Calculated properties

monoclinic Cu2SiSe3 [No. 9] by AK13 → hole mass (harmonic mean over directions) 0.422 m_e
2H-gallium phosphide, pressure: 6 GPa by DFT (r2SCAN) → hole mass (harmonic mean over directions) 0.304 m_e [lab value: GaP (F-43m) at ambient pressure: hole mass 0.6 m_e (weighted average)]
Sc3SbIn2F14 [Imm2], at 20 GPa by TASK (remark: doubtful) → hole mass (harmonic mean over directions) 3.024 m_e
PbLaLiSeTe2 [Cmcm] by WC → hole mass (harmonic mean over directions) 0.639 m_e
RbKCdO2 [I4mm], +3% biaxial strain in the (001) plane by DFT (PBEsol) → hole mass (harmonic mean over directions) 2.193 m_e, median energy of the optical transitions 5.477 eV, energy relative to the unstrained cell 4.514 meV/atom, mean in-plane stress, positive in tension 1.121 GPa
Mo5S3Se7 [Cm] by MS0 → hole mass (harmonic mean over directions) 0.886 m_e
monoclinic Al2SeSCl2 [No. 6], -1.2% [010] uniaxial strain by r2SCAN+D3(BJ) → hole mass (harmonic mean over directions) 0.786 m_e, median energy of the optical transitions 8.105 eV, energy relative to the unstrained cell 0.969 meV/atom, uniaxial stress, positive in tension -0.994 GPa
C15H15N3O2 [P-1], at 2 GPa by vdW-DF2 → hole mass (harmonic mean over directions) 2.418 m_e
rhombohedral MgCdZn2S4 [No. 160] by TASK → hole mass (harmonic mean over directions) 0.680 m_e
monoclinic YTaN2O [No. 14] by DFT (r2SCAN) (remark: doubtful) → hole mass (harmonic mean over directions) 2.280 m_e
rhombohedral K4CuCl5 [No. 160] by vdW-DF-C09 → hole mass (harmonic mean over directions) 4.499 m_e
triclinic niobium pentoxide [No. 2] by rev-vdW-DF2 → hole mass (harmonic mean over directions) 2.741 m_e
ZrSHCl [R3m] by rVV10 → hole mass (harmonic mean over directions) 0.907 m_e, shear modulus (Hill average) 25.97 GPa, Young's modulus (Hill average) 65.72 GPa, elastic constant C11 164.8 GPa, elastic constant C12 49.38 GPa
tetragonal Ba3ZnP2O [No. 123] by DFT (PBEsol) → hole mass (harmonic mean over directions) 0.297 m_e, elastic constant C11 59.05 GPa, elastic constant C12 23.28 GPa, elastic constant C13 16.41 GPa, elastic constant C33 145.3 GPa
tetragonal K2MnCl4Br2 [No. 139], +2.4% axial strain along [001] at fixed cross-section by DFT-LDA (remark: doubtful) → hole mass (harmonic mean over directions) 1.243 m_e
SrSnHf2O6 [R3] by SCAN → hole mass (harmonic mean over directions) 1.201 m_e
C7H6N2 [P21], at 1.5 GPa by SCAN+rVV10 (remark: doubtful) → hole mass (harmonic mean over directions) 4.892 m_e
BaLi4Sb2 [R-3m] by r2SCAN+rVV10 → hole mass (harmonic mean over directions) 0.352 m_e
triclinic Rb2LuGaBr5Cl [No. 1] by DFT (r2SCAN) (remark: doubtful) → hole mass (harmonic mean over directions) 0.812 m_e
C6H5ClN2 [P-1] by DFT-LDA (remark: doubtful) → hole mass (harmonic mean over directions) 4.327 m_e
KAgO2 [C2/m] by MS-PBEl → hole mass (harmonic mean over directions) 1.897 m_e
NaBiPb2O6 [C2/m] by DFT (r2SCAN) → hole mass (harmonic mean over directions) 2.134 m_e
trigonal RbGaPH [No. 156] by PBEsol+D3(BJ)+SOC → hole mass (harmonic mean over directions) 0.804 m_e
cubic LaAlF6 [No. 225], +2% axial strain along [110] at fixed cross-section by DFT (r2SCAN) (remark: doubtful) → hole mass (harmonic mean over directions) 5.764 m_e